First-principles data

TiNb3Se6 [P6322]
functional: DFT-r2SCAN
E_above_hull: 0.0 meV per atom
cohesive energy (E_coh): 5.07 eV per atom
D(E_F): 0.06 per eV per atom
band value of the electronic specific heat coefficient: 1.5 mJ/(mol K²)
ρ_calc: 6.41 g cm⁻³

SrRuRhSb2 [No. 119]
functional: DFT-r2SCAN
E_above_hull: 57 meV per atom
cohesive energy (E_coh): 4.35 eV per atom
D(E_F): 0.44 per eV per atom
band value of the electronic specific heat coefficient: 5.20 mJ/(mol K²)
ρ_calc: 7.81 g cm⁻³
heat of formation with spin-orbit effects included: -0.621 eV per atom